Q: What does hybrid DFT (HSE06) give for Eu3Bi2 in P-3m1 (remark: without LO-TO splitting)?
A: The highest optical phonon frequency at Γ is 100 cm-1.

Task: estimate the DFT (r2SCAN) result for Sc2ReSi2 in P4/mbm.
Answer: reflectivity for light of wavelength 450 nm 53 %, reflectivity for light of wavelength 550 nm 46 %, reflectivity for light of wavelength 633 nm 48 % and reflectivity for light of wavelength 650 nm 48 %